* monoclinic InVO4 (space group C2/m), (110) surface, ending in O over O and In, from the bulk band edges: r²SCAN surface ionization potential 7.07 eV
* BaCa2Bi3 (space group Cmmm): rev-vdW-DF2 ρ 4.81 g/cm3, decomposition energy (negative if stable) 461 meV atom⁻¹, Fermi-level density of states 0.52 per eV per atom
* K3WO(SH)S3 (space group Pmn21): r²SCAN (remark: signs depend on the cell's orientation) second-harmonic generation coefficient d31 2.87 pm/V, second-harmonic generation coefficient d33 0.80 pm/V, second-harmonic generation coefficient d32 -0.63 pm/V
* monoclinic FeAsO4: r²SCAN+U B_0 82 GPa
* InAs/CdSe interface, strained to CdSe (110): HSE06 + SOC (remark: this method failed a lab check: barrier for electrons) conduction band offset of CdSe with respect to InAs 0.316 eV
* Ba3Pb(SO4)4 (space group Pm): r²SCAN average QTAIM charge of Ba 1.72 e, average QTAIM charge of Pb 1.62 e, average QTAIM charge of S 4.06 e, average QTAIM charge of O -1.44 e
* Hf2NiIr3Si4 (space group P-4m2): r²SCAN volume-normalised absorption cross-section of a small spherical particle in water over 400–700 nm 16 μm²/μm³, volume-normalised absorption cross-section of a small spherical particle in water over 700–1350 nm 5.7 μm²/μm³
* Zn2PN3(100) [Cmc21] on a HfO2(110) [Fm-3m] substrate: r²SCAN+rVV10 work of separation (WoS) 1.42 J m⁻², shortest interatomic distance across the interface 1.94 Å, potential step due to the interface dipole 0.92 eV
* Li3Y2ScTe6 (space group C2/m): r²SCAN+rVV10 energy above hull (E_hull) 10 meV atom⁻¹, cohesive energy E_c 4.21 eV per atom, ρ 5.07 g/cm3, ΔE_f with SOC -1.468 eV per atom
* KBiGeS4 (space group P21/c): r²SCAN+rVV10 rms vibrational amplitude of Ge in the a direction at 298 K 0.098 Å, root-mean-square displacement of germanium atoms along b at 298 K 0.111 Å, u_rms,∥c(Ge, 298 K) 0.118 Å, rms vibrational amplitude of S in the a direction at 298 K 0.125 Å, root-mean-square displacement of sulfur atoms along b at 298 K 0.139 Å, u_rms,∥c(S, 298 K) 0.133 Å
* Y2SbTe (space group R-3m): HSE minimum optical phonon frequency ω_min at the Γ point (imaginary modes negative) 115.6 1/cm
* CoP (space group Cmc21): r²SCAN CIELAB lightness L* 76, redness (a*) 2, color parameter b* 2, CIELAB chroma C* 3